{"formula": "RhAsSe", "sg": "#198", "observed": "RhAsSe (pyrite-type derivative): density = 8.16 g/cm³ (298 K, X-ray density)", "xc": "r²SCAN", "modulus of rigidity (G) [GPa]": 92.3, "Young's modulus (Y) [GPa]": 228, "Poisson coefficient": 0.23, "ρ [g cm⁻³]": 8.02, "bulk modulus (K) [GPa]": 143, "universal elastic anisotropy index": 0.26}
{"formula": "RaTcO3", "sg": "#166", "xc": "r²SCAN", "modulus of rigidity (G) [GPa]": 54, "Young's modulus (Y) [GPa]": 139}
{"formula": "LaPdAl11", "sg": "C2/m", "xc": "r²SCAN", "modulus of rigidity (G) [GPa]": 39.7, "Young's modulus (Y) [GPa]": 104, "Poisson coefficient": 0.31, "ρ [g cm⁻³]": 3.98, "bulk modulus (K) [GPa]": 87.8, "universal elastic anisotropy index": 0.77}
{"formula": "Pd2Si", "sg": "Pnma", "xc": "r²SCAN", "modulus of rigidity (G) [GPa]": 47, "Young's modulus (Y) [GPa]": 130}
{"formula": "Zr2MoPd", "sg": "#123", "xc": "r²SCAN", "modulus of rigidity (G) [GPa]": 46, "Young's modulus (Y) [GPa]": 125}
{"formula": "KSi2P3", "sg": "C2/c", "xc": "r²SCAN", "modulus of rigidity (G) [GPa]": 26.4, "Young's modulus (Y) [GPa]": 66.4, "Poisson coefficient": 0.26, "ρ [g cm⁻³]": 2.30, "bulk modulus (K) [GPa]": 44.6, "universal elastic anisotropy index": 1.8}
{"formula": "Mg3FeSi2O8", "sg": "#14", "observed": "Mg1.5Fe0.5SiO4 (alloy, wadsleyite, Imma): bulk modulus = 173 GPa (298 K, isothermal)", "xc": "r²SCAN+U", "modulus of rigidity (G) [GPa]": 75.8, "Young's modulus (Y) [GPa]": 191, "Poisson coefficient": 0.26, "ρ [g cm⁻³]": 3.53, "bulk modulus (K) [GPa]": 131, "universal elastic anisotropy index": 0.21}
{"formula": "Ti3SiN2", "sg": "#194", "xc": "r²SCAN", "modulus of rigidity (G) [GPa]": 138, "Young's modulus (Y) [GPa]": 342, "Poisson coefficient": 0.24, "ρ [g cm⁻³]": 4.89, "bulk modulus (K) [GPa]": 219, "universal elastic anisotropy index": 0.17}
{"formula": "CuZn5", "sg": "P-62m", "xc": "r²SCAN", "modulus of rigidity (G) [GPa]": 62.2, "Young's modulus (Y) [GPa]": 157, "Poisson coefficient": 0.26, "ρ [g cm⁻³]": 8.06, "bulk modulus (K) [GPa]": 108, "universal elastic anisotropy index": 0.10}
{"formula": "Ti4CrSb2", "sg": "I4/mcm", "xc": "r²SCAN", "modulus of rigidity (G) [GPa]": 55.3, "Young's modulus (Y) [GPa]": 134, "Poisson coefficient": 0.21, "ρ [g cm⁻³]": 6.04, "bulk modulus (K) [GPa]": 77.2, "universal elastic anisotropy index": 0.13}
{"formula": "CrMn5Fe2", "sg": "#139", "xc": "r²SCAN", "modulus of rigidity (G) [GPa]": 71.0, "Young's modulus (Y) [GPa]": 175, "Poisson coefficient": 0.23, "ρ [g cm⁻³]": 6.88, "bulk modulus (K) [GPa]": 108, "universal elastic anisotropy index": 1.2}
{"formula": "NiPdTaTe3", "sg": "#11", "xc": "r²SCAN+rVV10", "modulus of rigidity (G) [GPa]": 17.7, "Young's modulus (Y) [GPa]": 45.6, "Poisson coefficient": 0.29, "ρ [g cm⁻³]": 8.47, "bulk modulus (K) [GPa]": 29.5, "universal elastic anisotropy index": 3.2}
{"formula": "PtAuTeO6", "sg": "#15", "xc": "r²SCAN", "modulus of rigidity (G) [GPa]": 41.8, "Young's modulus (Y) [GPa]": 112, "Poisson coefficient": 0.34, "ρ [g cm⁻³]": 8.90, "bulk modulus (K) [GPa]": 104, "universal elastic anisotropy index": 1.5}
{"formula": "WCr2Si6", "sg": "C222", "xc": "r²SCAN", "modulus of rigidity (G) [GPa]": 169, "Young's modulus (Y) [GPa]": 404, "Poisson coefficient": 0.19, "ρ [g cm⁻³]": 6.87, "bulk modulus (K) [GPa]": 220, "universal elastic anisotropy index": 0.03}
{"formula": "BaMgInGa2", "sg": "#119", "xc": "r²SCAN", "modulus of rigidity (G) [GPa]": 37.0, "Young's modulus (Y) [GPa]": 87.5, "Poisson coefficient": 0.18, "ρ [g cm⁻³]": 5.44, "bulk modulus (K) [GPa]": 45.8, "universal elastic anisotropy index": 0.20}
{"formula": "CaRh6SiAs3", "sg": "#187", "xc": "r²SCAN", "modulus of rigidity (G) [GPa]": 78, "Young's modulus (Y) [GPa]": 205}
{"formula": "SrNd2Ga2O7", "sg": "Cc", "xc": "r²SCAN", "modulus of rigidity (G) [GPa]": 78.2, "Young's modulus (Y) [GPa]": 201}
{"formula": "Mg3Ge3V2O12", "sg": "#15", "xc": "r²SCAN+U", "modulus of rigidity (G) [GPa]": 41, "Young's modulus (Y) [GPa]": 109}
{"formula": "SrRu3O9", "sg": "#11", "xc": "r²SCAN", "modulus of rigidity (G) [GPa]": 85, "Young's modulus (Y) [GPa]": 208}
{"formula": "ScTi2Se4", "sg": "#12", "xc": "r²SCAN", "modulus of rigidity (G) [GPa]": 41.6, "Young's modulus (Y) [GPa]": 103, "Poisson coefficient": 0.24, "ρ [g cm⁻³]": 5.05, "bulk modulus (K) [GPa]": 66.5, "universal elastic anisotropy index": 0.11}
{"formula": "zirconium selenite (Zr(SeO3)2)", "sg": "#14", "observed": "Zr(SeO3)2 (phase not stated): density = 4.3 g/cm³", "xc": "r²SCAN", "modulus of rigidity (G) [GPa]": 22.0, "Young's modulus (Y) [GPa]": 55.7, "Poisson coefficient": 0.27, "ρ [g cm⁻³]": 4.00, "bulk modulus (K) [GPa]": 30.7, "universal elastic anisotropy index": 5.3}
{"formula": "zinc sulfide (ZnS)", "sg": "#186", "observed": "ZnS (cubic, F-43m): bulk modulus = 78 GPa (polycrystal, 293 K); ZnS (phase not stated): Young's modulus = 75 GPa (polycrystal, CVD), Poisson's ratio = 0.29, density = 4.09 g/cm³ (298 K, CVD); ZnS (sphalerite, F-43m): shear modulus = 31.5 GPa (298 K, isotropic average)", "xc": "r²SCAN", "modulus of rigidity (G) [GPa]": 35.8, "Young's modulus (Y) [GPa]": 93.2, "Poisson coefficient": 0.30, "ρ [g cm⁻³]": 4.13, "bulk modulus (K) [GPa]": 78.5, "universal elastic anisotropy index": 0.16}
{"formula": "Y5Co2Zn", "sg": "I4/mcm", "xc": "r²SCAN", "modulus of rigidity (G) [GPa]": 15.5, "Young's modulus (Y) [GPa]": 42.4, "Poisson coefficient": 0.37, "ρ [g cm⁻³]": 5.42, "bulk modulus (K) [GPa]": 52.0, "universal elastic anisotropy index": 1.6}
{"formula": "YZnPO", "sg": "#129", "xc": "r²SCAN", "modulus of rigidity (G) [GPa]": 39.8, "Young's modulus (Y) [GPa]": 104, "Poisson coefficient": 0.30, "ρ [g cm⁻³]": 5.12, "bulk modulus (K) [GPa]": 86.2, "universal elastic anisotropy index": 1.9}
{"formula": "Y2Ir2Zn", "sg": "#71", "xc": "r²SCAN", "modulus of rigidity (G) [GPa]": 44, "Young's modulus (Y) [GPa]": 117}
{"formula": "AgTeS2", "sg": "#31", "xc": "r²SCAN+rVV10", "modulus of rigidity (G) [GPa]": 14.8, "Young's modulus (Y) [GPa]": 38.7, "Poisson coefficient": 0.31, "ρ [g cm⁻³]": 5.19, "bulk modulus (K) [GPa]": 31.4, "universal elastic anisotropy index": 2.7}
{"formula": "K5U2O4F9", "sg": "#15", "observed": "K5U2O4F9 (phase not stated): density = 4.379 g/cm³ (293 K, triclinic)", "xc": "r²SCAN", "modulus of rigidity (G) [GPa]": 16.1, "Young's modulus (Y) [GPa]": 42.2, "Poisson coefficient": 0.31, "ρ [g cm⁻³]": 4.43, "bulk modulus (K) [GPa]": 36.4, "universal elastic anisotropy index": 0.19}
{"formula": "BaPt3Cu2", "sg": "P6/mmm", "xc": "r²SCAN", "modulus of rigidity (G) [GPa]": 61.9, "Young's modulus (Y) [GPa]": 162, "Poisson coefficient": 0.31, "ρ [g cm⁻³]": 13, "bulk modulus (K) [GPa]": 140, "universal elastic anisotropy index": 0.02}
{"formula": "BiSbF8", "sg": "P21/m", "xc": "r²SCAN+rVV10", "modulus of rigidity (G) [GPa]": 15.7, "Young's modulus (Y) [GPa]": 41.4, "Poisson coefficient": 0.32, "ρ [g cm⁻³]": 5.61, "bulk modulus (K) [GPa]": 36.5, "universal elastic anisotropy index": 0.47}
{"formula": "Sr3Zn2Ge2", "sg": "#12", "xc": "r²SCAN", "modulus of rigidity (G) [GPa]": 23.2, "Young's modulus (Y) [GPa]": 58.2, "Poisson coefficient": 0.25, "ρ [g cm⁻³]": 4.69, "bulk modulus (K) [GPa]": 38.0, "universal elastic anisotropy index": 0.55}
{"formula": "Ca2Ni4AsP3", "sg": "#115", "xc": "r²SCAN", "modulus of rigidity (G) [GPa]": 52.2, "Young's modulus (Y) [GPa]": 137, "Poisson coefficient": 0.32, "ρ [g cm⁻³]": 5.43, "bulk modulus (K) [GPa]": 123, "universal elastic anisotropy index": 0.12}
{"formula": "Sc2MgNi2", "sg": "#127", "xc": "r²SCAN", "modulus of rigidity (G) [GPa]": 25.3, "Young's modulus (Y) [GPa]": 69.4, "Poisson coefficient": 0.37, "ρ [g cm⁻³]": 4.51, "bulk modulus (K) [GPa]": 90.2, "universal elastic anisotropy index": 1.3}